Computed values

According to DFT-r2SCAN, trigonal Cu5Ni2Co2C (P3m1) has a unit cell volume (Z = 2) of 217.2 Å³ and a volume per atom of 10.86 Å³.